Calculated properties

Within r2SCAN+rVV10, BaBi4O6Cl2 (space group I4/mmm) is found to have a mean Bader basin volume (Ba) of 23.1 Å³, a mean Bader basin volume (Bi) of 20.6 Å³, a mean Bader basin volume (O) of 13.8 Å³ and a mean Bader basin volume (Cl) of 27.4 Å³.

Al32AsP31 (space group Pm) was studied in r2SCAN, where its magnetic moment equals 0.00 μB/atom.

BiSbS3 (space group R3m) was studied in r2SCAN, where its calculated band gap equals 0.94 eV.

Within r2SCAN, HgZrTeO6 (space group P-31c) is found to have an energy above hull of 67 meV/atom, a cohesive energy of 4.56 eV/atom, a density of 7.02 g/cm³ and a formation energy with spin-orbit coupling of -1.720 eV/atom.

GaCrIrO6 (space group P42nm) was studied in r2SCAN+U, where its electron density of states mass equals 7.8 m_e, its effective density of conduction states at 300 K equals 5.4e+20 per cm³, its hole mass equals 2.5 m_e, its hole density of states mass equals 6.2 m_e and its effective density of valence states at 300 K equals 3.8e+20 per cm³.

Y2Pd3AgAl4 (space group P-4m2) was studied in r2SCAN, where its plasma frequency equals 5.07 eV, its rms Fermi velocity equals 5.26 ×10⁵ m/s, its resistivity times mean free path equals 11.0 ×10⁻¹⁶ Ω m², its lowest plasma frequency equals 3.81 eV, its highest plasma frequency equals 5.59 eV and its resistivity times mean free path along best axis equals 9.14 ×10⁻¹⁶ Ω m².

TiB2(10-11) on top of Ba2ZnO3(001) was studied in r2SCAN+rVV10 (remark: this method failed a lab check: work of separation), where its work of separation equals 1.51 J/m².

Within r2SCAN+rVV10, PbLuMn2Te8 (space group P3m1) is found to have a redness a* less yellowness b* of 5.0.